LaYO2(O2) (Cm); r2SCAN; nearest neighbours (O–O): 1.49 Å; nearest neighbours (Y–O): 2.27 Å; nearest neighbours (La–O): 2.36 Å